DFT results

[r2SCAN+rVV10] C₁₆H₁₅BrN₂O₂ (Cc, No. 9): energy above the convex hull = 175 meV atom⁻¹, cohesive energy (E_coh) = 5.05 eV/atom, D_calc = 1.71 g/cm³
[DFT-r2SCAN] VPd₅Cu₂ (I4/mmm, No. 139): energy above the convex hull = 0.0 meV atom⁻¹, cohesive energy (E_coh) = 4.32 eV/atom, D_calc = 10.6 g/cm³
[r2SCAN+U+rVV10] FeAl2I8 (C2/m): energy above the convex hull = 0.0 meV atom⁻¹, D_calc = 4.41 g/cm³, DFT+SOC formation energy = -0.639 eV/atom
[r2SCAN+rVV10] Cu₂Br₃Cl (C2/m, No. 12): energy above the convex hull = 8 meV atom⁻¹, cohesive energy (E_coh) = 2.85 eV/atom, D_calc = 4.65 g/cm³
[r2SCAN+rVV10] RbK3Th2Te6 (C2/m): energy above the convex hull = 42 meV atom⁻¹, cohesive energy (E_coh) = 4.04 eV/atom, D_calc = 5.02 g/cm³, DFT+SOC formation energy = -1.422 eV/atom
[r2SCAN+U] Tl2SrMnF6 (Pmmn): energy above the convex hull = 56 meV atom⁻¹, D_calc = 6.13 g/cm³, DFT+SOC formation energy = -2.851 eV/atom
[DFT-r2SCAN] MgAl₂O₄ (magnesium aluminium oxide) (Pnma, No. 62): energy above the convex hull = 83 meV atom⁻¹, cohesive energy (E_coh) = 6.07 eV/atom, D_calc = 3.52 g/cm³; vs expt.: MgAl2O4 (Fd-3m): cohesive energy = 6.101 eV per atom, density = 3.58 g/cm³ (293 K)
[r2SCAN+rVV10] Ag₄HfTe₄ (I-42m, No. 121): energy above the convex hull = 60 meV atom⁻¹, cohesive energy (E_coh) = 3.59 eV/atom, D_calc = 6.97 g/cm³, DFT+SOC formation energy = -0.314 eV/atom
[DFT-r2SCAN] Tl₂CaSnO₆ (R3, No. 146): energy above the convex hull = 26 meV atom⁻¹, cohesive energy (E_coh) = 4.27 eV/atom, D_calc = 7.98 g/cm³, DFT+SOC formation energy = -1.595 eV/atom
[r2SCAN+U+rVV10] Cu₅PtCl₁₂ (C2/m, No. 12): energy above the convex hull = 23 meV atom⁻¹, D_calc = 4.14 g/cm³, DFT+SOC formation energy = -0.699 eV/atom
[r2SCAN+rVV10] RhSBr (C2/m, No. 12): energy above the convex hull = 27 meV atom⁻¹, cohesive energy (E_coh) = 4.04 eV/atom, D_calc = 5.61 g/cm³
[r2SCAN+rVV10] C₃₂H₃₂CuN₂O₁₀ (P-1, No. 2): energy above the convex hull = 163 meV atom⁻¹, cohesive energy (E_coh) = 5.04 eV/atom, D_calc = 1.57 g/cm³
[r2SCAN+U] Li₅Ni₃Co₂O₁₀ (P-1, No. 2): energy above the convex hull = 43 meV atom⁻¹, D_calc = 4.87 g/cm³
[r2SCAN+rVV10] C₁₀H₁₈CuN₆S₂ (P-1, No. 2): energy above the convex hull = 211 meV atom⁻¹, cohesive energy (E_coh) = 4.33 eV/atom, D_calc = 1.72 g/cm³
[r2SCAN+U] NaV(HPO4)2 (C2/c): energy above the convex hull = 3 meV atom⁻¹, D_calc = 2.80 g/cm³
[DFT-r2SCAN] CaYbGe₂N₄ (I-4, No. 82): energy above the convex hull = 54 meV atom⁻¹, cohesive energy (E_coh) = 4.66 eV/atom, D_calc = 6.53 g/cm³, DFT+SOC formation energy = -0.767 eV/atom